Calculated properties

tetragonal InAuO (#123) by MACE-MPA-0 (machine-learned potential) -> unit cell volume (Z = 1) 53.62 Å³
rhombohedral CaCdSe₂ (#166) by AM05 -> unit cell volume (hexagonal axes) 289.4 Å³, number of formula units Z 3, volume per atom 24.12 Å³
tetragonal YScInN₃ (#129) by DFT-PBEsol -> unit cell volume 153.2 Å³, number of formula units Z 2
monoclinic SrSnN₂O₈ (#12) by SevenNet-l3i5 (machine-learned potential) -> volume of the unit cell (24 atoms) 301.4 Å³, volume per atom 12.56 Å³
trigonal V₆Pb₂O (#164) by DFT-r2SCAN -> cell volume V 131.6 Å³, number of formula units Z 1
double perovskite strontium zinc tungstate (#14) by r2SCAN+rVV10 -> cell volume V 247.4 Å³, number of atoms in the cell 20, volume per atom 12.37 Å³
C (Fd-3m) by PET-MAD-S 1.6 (machine-learned potential) -> volume of the conventional unit cell (8 atoms) 44.98 Å³
TaNb2P3 (Immm) by DFT (LDA) -> unit cell volume (Z = 2) 187.7 Å³
Ca3SbN (P63/mmc) by DFT-r2SCAN -> unit cell volume (Z = 6) 694.5 Å³, volume per atom 23.15 Å³
cubic Ir₂ZnGa (#225) by DFT-r2SCAN -> cell volume 217.8 Å³, number of atoms in the cell 16
LiSeS7 (Cm) by r2SCAN+D3(BJ) -> cell volume V (Z = 2) 379.8 Å³
orthorhombic Ba₂HfS₄ (#55) by DFT-PBEsol -> unit cell volume (Z = 2) 370.8 Å³, volume per atom 26.48 Å³
Os2TaIn (Fm-3m) by r2SCAN+rVV10 -> cell volume V (Z = 4) 256.5 Å³
orthorhombic Au₆Ag₅In (#71) by PET-MAD-S 1.6 (machine-learned potential) -> unit cell volume 430.1 Å³, number of formula units Z 2
hexagonal SrHgCdF₆ (#174) by r2SCAN+rVV10 -> volume of the conventional unit cell (9 atoms) 114.8 Å³, volume per atom 12.76 Å³
orthorhombic Fe₂Co (#69) by EAM (force field) -> unit cell volume 137.7 Å³, number of atoms in the cell 12
rhombohedral Sc₂BiAlO₆ (#146) by PET-OMat-S+D3(BJ) (machine-learned potential) -> unit-cell volume (hexagonal axes) 359.0 Å³, number of atoms in the cell 30
NbNiGe (Pnma) by PET-MAD-S 1.6 (machine-learned potential) -> conventional cell volume 170.0 Å³, number of formula units Z 4
triclinic Bi₈Sb₇AsO₃₂ (#2) by DFT-r2SCAN -> conventional cell volume 620.2 Å³, number of formula units Z 1, volume per atom 12.92 Å³
tetragonal Ge₃Si (#115) by DFT (LDA) -> conventional cell volume 86.38 Å³, number of formula units Z 1
tetragonal LaAg₂SnSi (#107) by DFT-r2SCAN -> cell volume V (Z = 2) 221.4 Å³
hexagonal Pm₃Er (#194) by DFT-r2SCAN -> cell volume V 275.4 Å³, number of formula units Z 2, volume per atom 34.43 Å³
rhombohedral Sr₂Zn₂ZrN₄ (#166) by DFT-r2SCAN -> unit cell volume (hexagonal axes) 374.8 Å³, number of atoms in the cell 27
TlAgHfS3 (P21/m) by DFT-r2SCAN -> unit cell volume (Z = 2) 279.5 Å³, volume per atom 23.29 Å³